Computed values

MACE-MPA-0 (machine-learned potential) run on KInS2 (R-3m) finished: cell volume V (hexagonal axes) = 294.8 Å³, number of formula units Z = 3